Calculated properties

Calculations on Ga3Al2As5 (I-4m2) with DFT-PBEsol yield a cell volume of 455.8 Å³ and a number of formula units Z of 2. Calculations on Mg2Ti3Pd17Au6 (P-1) with DFT (r2SCAN) yield a cell volume (Z = 2) of 868.0 Å³. Calculations on ZnCr4N5 (I4/m) with DFT (r2SCAN) yield a cell volume (20 atoms) of 180.4 Å³. Calculations on MoCoRh5Pb (Pmmm) with HSEsol yield a cell volume (Z = 1) of 111.2 Å³. With DFT (r2SCAN), we obtain for Ru3O4 (C2/m) a cell volume (Z = 2) of 151.2 Å³. Calculations on Y2Cu2O5 (P-62m) with r²SCAN+U yield a cell volume (Z = 3) of 373.1 Å³ and a volume per atom of 13.82 Å³. With DFT (r2SCAN), we obtain for BaTiO3 (C2/c) a cell volume of 713.4 Å³, a number of atoms in the cell of 40 and a volume per atom of 17.83 Å³. With r²SCAN+rVV10, we obtain for LuCuCd2Se4 (Pnma) a cell volume (32 atoms) of 807.0 Å³ and a volume per atom of 25.22 Å³. Calculations on TaVPd2 (P4mm) with r²SCAN+rVV10 yield a cell volume (Z = 1) of 60.46 Å³. With DFT (r2SCAN), we obtain for Mg4O3Cl2 (P-3m1) a cell volume of 117.5 Å³ and a number of formula units Z of 1. Calculations on RbKPtP2 (Cmcm) with r²SCAN+rVV10 yield a cell volume of 529.8 Å³ and a number of atoms in the cell of 20. With DFT (r2SCAN), we obtain for Ti7Pd11In2 (Imm2) a cell volume of 1267 Å³ and a number of formula units Z of 4. Calculations on Ti5WCo4 (P4/mmm) with EAM (force field) yield a cell volume of 147.8 Å³, a number of formula units Z of 1 and a volume per atom of 14.78 Å³. With DFT (r2SCAN), we obtain for Li2NiOsH6 (Fm-3m) a cell volume of 300.4 Å³ and a number of atoms in the cell of 40. With DFT (LDA), we obtain for AlB2-type HoB2 a cell volume (3 atoms) of 33.99 Å³ and a volume per atom of 11.33 Å³. Calculations on Y2NiGe3 (Pmm2) with DFT (r2SCAN) yield a cell volume (6 atoms) of 118.3 Å³.